Calculated properties

| formula | symmetry | method | result |
|---|---|---|---|
| SnO2 | P-3m1, No. 164 | r2SCAN+rVV10 | volume of the conventional unit cell (3 atoms) 39.48 Å³ |
| CsK3S2 | P-4m2, No. 115 | r²SCAN | volume of the conventional unit cell 222.0 Å³; number of formula units Z 1 |
| ScAlO3 | R3c | rigid-ion Morse (force field) | volume of the conventional unit cell (hexagonal axes, 30 atoms) 301.2 Å³ |
| Ta4VNi | Amm2, No. 38 | GGA-PBEsol | volume of the conventional unit cell 188.3 Å³; number of atoms in the cell 12 |
| defect chalcopyrite ZnGa2S4 | I-4, No. 82 | r2SCAN+rVV10 | volume of the conventional unit cell 288.1 Å³; number of atoms in the cell 14; volume per atom 20.58 Å³ |
| Ba2ZnN2 | I4/mmm, No. 139 | r2SCANh | volume of the conventional unit cell 224.3 Å³; number of formula units Z 2; volume per atom 22.43 Å³ |
| Zr3Ni4Si4 | Immm, No. 71 | r²SCAN | volume of the conventional unit cell 321.2 Å³; number of formula units Z 2; volume per atom 14.60 Å³ |
| NaLaHf2O6 | Amm2 | GGA-PBEsol | volume of the conventional unit cell (Z = 2) 269.8 Å³; volume per atom 13.49 Å³ |
| Mg5CrRh6 | Immm, No. 71 | r²SCAN | volume of the conventional unit cell (24 atoms) 347.5 Å³; volume per atom 14.48 Å³ |
| Y3RhIn2Al3 | P-62m, No. 189 | SCAN | volume of the conventional unit cell 193.8 Å³; number of atoms in the cell 9; volume per atom 21.54 Å³ |
| Ca2MgCdSi4O12 | C2 | PET-OMat-S (machine-learned potential) | volume of the conventional unit cell 484.6 Å³; number of formula units Z 2 |
| Nb2VMo | Fm-3m, No. 225 | GGA-PBEsol | volume of the conventional unit cell (16 atoms) 252.7 Å³; volume per atom 15.79 Å³ |
| cubic CsPbF3 | Pm-3m, No. 221 | PET-MAD-S 1.6+D3(BJ) (machine-learned potential) | volume of the conventional unit cell (5 atoms) 111.5 Å³ |
| CaC2-type LuC2 | - | GGA-PBE | volume of the conventional unit cell 77.46 Å³; number of formula units Z 2; volume per atom 12.91 Å³ |
| ordered Mg0.5Cd0.5Te | Amm2, No. 38 | SOGGA | volume of the conventional unit cell 530.4 Å³; number of atoms in the cell 16 |
| Ruddlesden-Popper Ba2SnO4 | I4/mmm | GGA-PBE | volume of the conventional unit cell (14 atoms) 237.5 Å³; volume per atom 16.97 Å³ |
| Li2MgZnN2 | R3m, No. 160 | GGA-PBEsol | volume of the conventional unit cell (hexagonal axes) 177.4 Å³; number of formula units Z 3 |
| Ag4HgCl8 | P-1 | r2SCAN+rVV10 | volume of the conventional unit cell 319.7 Å³; number of formula units Z 1 |
| CaZn | R-3m, No. 166 | r²SCAN | volume of the conventional unit cell (hexagonal axes, 12 atoms) 347.4 Å³; volume per atom 28.95 Å³ |
| ordered Cd0.5Hg0.5S | Pmc2_1, No. 26 | r²SCAN | volume of the conventional unit cell 205.8 Å³; number of atoms in the cell 8 |
| Rb2Hg6S7 | P4_2nm, No. 102 | r2SCAN+rVV10 | volume of the conventional unit cell 795.6 Å³; number of atoms in the cell 30 |
| HfIn5Pt4 | C2/m, No. 12 | MACE-MPA-0 (machine-learned potential) | volume of the conventional unit cell 413.6 Å³; number of formula units Z 2; volume per atom 20.68 Å³ |
| HfSnPt2S8 | P2/m, No. 10 | rev-vdW-DF2 | volume of the conventional unit cell 246.9 Å³; number of formula units Z 1 |
| IrRhAl | P3m1, No. 156 | GGA-PBEsol | volume of the conventional unit cell 41.12 Å³; number of formula units Z 1 |